Computed values

| Compound | Symmetry | Theory | Remark | Result |
|---|---|---|---|---|
| Mn3N | P6322, No. 182 | DFT (r2SCAN) | - | elongation ratio of the Wulff shape 1.07; degree of flatness of the equilibrium particle shape 1; dominant facet family's share of the equilibrium crystal shape (ECS) area 39 %; average surface energy γ_avg of the Wulff particle 1.547 J m⁻²; formation energy of a 5 nm nanoparticle -0.193 eV/atom; sphericity of the equilibrium crystal shape 0.97 |
| Ca2Zn5Ge3 | Ibam | r2SCAN+rVV10 | - | elongation ratio of the Wulff shape 1.01; degree of flatness of the equilibrium particle shape 1.023; average surface energy γ_avg of the Wulff particle 1.06 J m⁻²; formation energy of a 5 nm nanoparticle -0.246 eV/atom; sphericity of the equilibrium crystal shape 0.96 |
| ScHfOs2 | Fm-3m, No. 225 | DFT (r2SCAN) | with most of the surface rearranged | elongation ratio of the Wulff shape 1; degree of flatness of the equilibrium particle shape 1; average surface energy γ_avg of the Wulff particle 2.61 J m⁻²; formation energy of a 5 nm nanoparticle -0.273 eV/atom; sphericity of the equilibrium crystal shape 0.97 |
| ordered ScSe0.8S0.2 | I4/m, No. 87 | DFT (r2SCAN) | - | elongation ratio of the Wulff shape 1; degree of flatness of the equilibrium particle shape 1.01; dominant facet family's share of the equilibrium crystal shape (ECS) area 66 %; average surface energy γ_avg of the Wulff particle 0.53 J m⁻²; formation energy of a 5 nm nanoparticle -1.774 eV/atom; sphericity of the equilibrium crystal shape 0.81 |